{"compound": "TiVGe", "space_group": "I4/mmm", "method": "PBEsol+DMFT", "electronic heat capacity coefficient γ [mJ/(mol K²)]": 4.857}